Within r²SCAN+rVV10, CaInVF6 in P312 (uniaxial strain ∥ [0001]: -0.75%) is found to have a largest on-site spin moment of 1.646 Bohr magnetons.